Within DFT-r2SCAN, Y$_7$Ru$_2$Te$_2$ (Imm2) is found to have a cell volume V of 593.1 Å³ and a number of formula units Z of 2. Within DFT-HSE06, LaInTe (P4/nmm) is found to have a cell volume V of 185.1 Å³ and a number of formula units Z of 2. Within rev-vdW-DF2, TiGeO$_4$ (P2$_1$/c) is found to have a cell volume V (12 atoms) of 122.7 Å³ and a volume per atom of 10.23 Å³. Within DFT-HSE06, Sb$_6$O$_8$S (R-3) is found to have a cell volume V (hexagonal axes) of 788.9 Å³, a number of atoms in the cell of 45 and a volume per atom of 17.53 Å³.